Simulation summary

Mn2OSe (space group I-42d) | HSE06 (remark: not the ground state) | magnetic moment per formula unit: 10.0 μB
ε-Al$_8$Fe$_5$ | r2SCAN | total spin moment: 0.00 μB/formula unit
V$_2$TiWO$_8$ (space group Cm) | HSE06 (remark: another spin order may be lower) | total spin moment per formula unit: 4.00 μB
TlRhSm$_4$ (space group F$\bar{4}$3m) | r2SCAN (remark: 4f moments left out) | total magnetic moment: 0.00 μB/formula unit
FeK$_2$Ge$_3$Se$_8$ (space group P2$_1$) | PBE+U | net magnetic moment: 0.00 μB per formula unit
Cs2SiF6 (space group P63mc) | r2SCAN | total magnetic moment per formula unit: 0.00 μB
Co$_3$Mn (space group R$\bar{3}$m) | r2SCAN | net moment per formula unit: 9.10 μB
ZnScGaO4 (space group P2/m) | r2SCAN | total magnetic moment: 0.00 μB per formula unit
Cu$_2$GeSeS$_2$ (space group Cc) | r2SCAN | magnetic moment: 0.00 μB/formula unit
Ni$_6$Pr$_2$La$_3$Ba (space group P2$_1$/m) | r2SCAN (remark: 4f moments left out) | total magnetic moment per formula unit: 0.00 μB
Na3InS3 (space group C2/c) | r2SCAN+rVV10 | net moment per formula unit: 0.00 μB
SnZr$_3$C (space group Pm$\bar{3}$m) | r2SCAN+rVV10 | net moment: 0.00 μB/formula unit
CuPtMn$_2$ (space group F222) | HISS (remark: not the ground state) | total magnetic moment: 9.19 μB/formula unit
NaI (space group P6$_3$mc) | PBE | net moment: 0.00 μB/formula unit
BiSb (space group Pnma) | r2SCAN | total spin moment per formula unit: 0.00 μB
Au$_3$Rb$_3$P$_2$ (space group R$\bar{3}$m) | r2SCAN+rVV10 | total spin moment: 0.00 μB per formula unit
NiCaSi$_2$O$_6$ (space group C2/c) | r2SCAN+U | net magnetic moment: 0.00 μB per formula unit
CdPd$_2$Gd (space group Fm$\bar{3}$m) | r2SCAN | total magnetization: 0.00 μB per formula unit
GaYTe$_2$ (space group R$\bar{3}$m) | r2SCAN+rVV10 | net magnetic moment: 0.00 μB per formula unit
ZnCu$_2$As$_2$ (space group P2$_1$/c) | r2SCAN+rVV10 | net magnetic moment: 0.00 μB/formula unit
Li2CdZnGa6As8 (space group Pmm2) | r2SCAN+rVV10 | total magnetization: 0.00 μB per formula unit
Ni$_{16}$Dy$_6$Si$_7$ (space group Fm$\bar{3}$m) | PBEsol (remark: 4f moments left out) | total magnetic moment per formula unit: 0.00 μB
PdNa$_2$ (space group I4/mcm) | r2SCAN | total magnetic moment: 0.00 μB per formula unit
NiEu$_2$BaO$_5$ (space group Immm) | r2SCAN+U | net magnetic moment: 0.00 μB/formula unit
CoLuB$_4$ (space group Pbam) | PBE | total spin moment: 0.00 μB per formula unit
Ag$_3$LiTe$_4$ (space group Pnma) | r2SCAN+rVV10 | total magnetization: 0.00 μB per formula unit
ThCuTlTeSe$_2$ (space group Cmcm) | r2SCAN+rVV10 | total magnetic moment: 0.00 μB/formula unit
BeZnSi$_2$O$_6$ (space group C2) | r2SCAN | total magnetic moment: 0.00 μB/formula unit
Ba2ZrMnO6 (space group Fm-3m) | PBEsol (remark: not the ground state) | net magnetic moment per f.u.: 3.0 μB
Lu2S3 (space group R-3c) | r2SCAN | total magnetization: 0.00 μB per formula unit
Al$_4$SiO$_8$ (space group C2/m) | r2SCAN | total magnetization: 0.00 μB per formula unit
VLi$_2$NaF$_6$ (space group R3) | r2SCAN+U | total spin moment per formula unit: 2.0 μB